interface of GaAs$_{1-x}$Sb$_x$ (x = 0.625) with In$_x$Al$_{1-x}$As (x = 0.25), (001) orientation, at the in-plane lattice constant of In$_{0.215}$Ga$_{0.785}$As by HSE06 with spin–orbit coupling → conduction band discontinuity ΔE$_c$ (positive if higher in the second layer) 0.129 eV, valence band discontinuity ΔE$_v$ (positive if higher in the first layer) 1.08 eV, calculated band gap E$_g$ of the first layer 0.722 eV, calculated band gap E$_g$ of the second layer 1.94 eV
interface of Ge$_{1-x}$Sn$_x$ (x = 0.125) with Ge$_{1-x}$Sn$_x$ (x = 0.09375), (001) orientation, at the in-plane lattice constant of Ge$_{0.9}$Sn$_{0.1}$ by HSE06 with spin–orbit coupling → conduction band discontinuity ΔE$_c$ (positive if higher in the second layer) 0.0223 eV, valence band discontinuity ΔE$_v$ (positive if higher in the first layer) 0.0436 eV, calculated band gap E$_g$ of the first layer 0.280 eV, calculated band gap E$_g$ of the second layer 0.346 eV